At the r2SCAN meta-GGA level, Au4Sn3Sr2Zn in #115 shows a color coordinate L* of 83, an a* value of -8, a yellowness (b*) of 9 and a CIELAB chroma C* of 12.

At the r2SCAN meta-GGA level, AlPd2Zr3 in #123 shows a color coordinate L* of 77, an a* value of 1, a yellowness (b*) of 4 and a CIELAB chroma C* of 4.

According to r2SCAN meta-GGA, Ag2Ca2Mg3 in #12 has a color coordinate L* of 90, an a* value of 0.00, a yellowness (b*) of 2 and a CIELAB chroma C* of 2.

At the r2SCAN meta-GGA level, Ca6Mg5Zn in #65 shows a color coordinate L* of 82, an a* value of -4, a yellowness (b*) of 3 and a CIELAB chroma C* of 5.